Computed values

At the PET-OMat-S (machine-learned potential) level, ordered In<sub>0.75</sub>Al<sub>0.25</sub>P<sub>0.75</sub>Sb<sub>0.25</sub> (R3m) shows a unit cell volume (hexagonal axes) of 651.8 Å³, a number of atoms in the cell of 24 and a volume per atom of 27.16 Å³.
At the GGA-PBEsol level, ordered AlP<sub>0.25</sub>As<sub>0.75</sub> (P-43m) shows a cell volume (8 atoms) of 178.2 Å³.